formula, space group, theory, shear modulus μ [GPa], Young's modulus (Y) [GPa], Poisson ratio (ν), ρ [g/cm³], modulus of hydrostatic compression [GPa], elastic anisotropy (universal index)
Mg2GeBr6, #162, r²SCAN+rVV10, 11.4, 28.8, 0.27, 4.03, 18.3, 2.7
PrRu4B4, #142, r²SCAN, 115, 299, 0.30, 9.12, 249, 0.11